Formula, Symmetry, Functional, Density [g/cm³], Energy above competing phases [meV/atom]
BiSb7Te12, C2/m, HSE06+D3, 7.03, -2